compound; space group; method; remark; result
GaAlBi2; Cm; MACE-MPA-0 (machine-learned potential); -; "unit cell volume (24 atoms) 791.6 Å³; volume per atom 32.98 Å³"
B11 TiAu; P4/nmm; DFT (PBEsol); -; "cell volume 65.71 Å³; number of atoms in the cell 4"
K4Ca3LaMn8Sn4Sb4; P4mm; r2SCAN meta-GGA; -; volume of the unit cell (24 atoms) 659.5 Å³
La2PtGe; P4/mmm; r2SCAN meta-GGA; -; "unit cell volume 101.8 Å³; number of atoms in the cell 4; volume per atom 25.44 Å³"
Ni3Sn2Bi2; C2/m; PET-OMAD-S (machine-learned potential); -; unit cell volume (Z = 2) 264.4 Å³
Ta3NbMo2; P4/mmm; r2SCAN meta-GGA; -; "unit cell volume 102.9 Å³; number of formula units Z 1"
MoCdInF6; P312; r2SCAN meta-GGA; -; cell volume V (9 atoms) 163.4 Å³
K2Mg3O4; C2/c; r2SCAN meta-GGA; -; cell volume V (36 atoms) 530.6 Å³
PbH3Br; Cmc21; rVV10; -; unit cell volume (Z = 4) 378.9 Å³
LuSc16In15O48; R3; r2SCANh; -; "volume of the conventional unit cell (hexagonal axes) 2916 Å³; number of formula units Z 3"
BaZnAs2; Pnma; r2SCAN+rVV10; -; "unit cell volume 398.7 Å³; number of formula units Z 4; volume per atom 24.92 Å³"
FeCoSn4; I422; HSE06 hybrid DFT; doubtful; "cell volume V 238.7 Å³; number of formula units Z 2; volume per atom 19.89 Å³"
Hf2SiC; P63/mmc; HSE06 hybrid DFT; -; "cell volume V 123.6 Å³; number of atoms in the cell 8"
ordered Ba0.8Sr0.2O; I4/m; r2SCAN meta-GGA; -; "volume of the conventional unit cell 409.3 Å³; number of atoms in the cell 20"
MnCo2Ni; Pmm2; PET-OMat-S (machine-learned potential); -; volume of the unit cell (Z = 1) 44.18 Å³
Li4BiSe2I3; P3m1; r2SCAN+D4; -; unit-cell volume (20 atoms) 512.6 Å³
PtZn3; Pmm2; r2SCAN meta-GGA; -; "volume of the conventional unit cell 56.34 Å³; number of formula units Z 1"
Gd2Ru3Pt; R-3m; DFT (PBEsol); -; unit cell volume (hexagonal axes, 18 atoms) 316.7 Å³
vacancy-ordered double perovskite Rb2SnBr6; Fm-3m; HSE06 hybrid DFT; -; "unit cell volume 1303 Å³; number of formula units Z 4"
stannite Cu2ZnGeS4; -; HSE06+D3; -; "unit cell volume 290.1 Å³; number of atoms in the cell 16"
AlCoF6; R-3; PET-OMat-S (machine-learned potential); -; "unit cell volume (hexagonal axes) 286.5 Å³; number of atoms in the cell 24"
Ta2Nb2C5; Cm; PET-OMat-S (machine-learned potential); -; "conventional cell volume 219.5 Å³; number of atoms in the cell 18"
Ge10SiC; Cm; r2SCAN meta-GGA; -; unit cell volume (24 atoms) 493.0 Å³
GaVC2; P3m1; DFT (PBE); -; "unit-cell volume 147.9 Å³; number of atoms in the cell 12"